First-principles data

Crystal & Functional & Interface energy [J/m²] \\
\hline
Nb3In on α-Ga2O3(11-20) & DFT-r2SCAN & -2.16 \\
MgCu2 on InAlP2(001) & DFT-r2SCAN & 0.39 \\
film of ScB12 on 6H-SiC(0001) & DFT-r2SCAN & 1.44 \\
film of ZrGa on ZnO(0001) & DFT-r2SCAN & -3.80 \\
film of YSi on ZnS(110) & DFT-r2SCAN & -1.61 \\
film of Lu3Si5 on CdTe(001) & DFT-r2SCAN & -0.31 \\